Calculated properties

Calculations on orthorhombic B2Er2Mn13Tm (Cmmm) with GGA-PBE yield a unit-cell volume (Z = 2) of 478.1 Å³.

Calculations on orthorhombic As2Ga2NSb (Imm2) with r2SCAN meta-GGA yield a unit-cell volume of 249.5 Å³ and a number of formula units Z of 2.